[r²SCAN+rVV10] Ba3Ta2S7 [I4/mmm]: volume = 24.4 Å³ per atom
[GGA-PBEsol] YAlCO [P63mc]: volume = 13.2 Å³ per atom